| Crystal | Space group | Functional | Result |
|---|---|---|---|
| β-Ti | - | RPBE | cell volume (2 atoms) 35.63 Å³ |
| tetragonal AuCuZnAl | P4mm, tetragonal | r²SCAN | cell volume 57.11 Å³; number of atoms in the cell 4; volume per atom 14.28 Å³ |